Simulation summary

Co₅RhGa₆ in Cmmm; DFT-r2SCAN; total spin moment: 0.2 μB per formula unit
Ga3AlN4 in Pm; DFT-r2SCAN; magnetic moment per formula unit: 0.00 μB
Mn₂InGa in P4/mmm; HISS (remark: another spin order may be lower); total magnetic moment: 8.73 μB per formula unit
HfMoFe₄ in F4̄3m; DFT-r2SCAN; magnetic moment per formula unit: 9.71 μB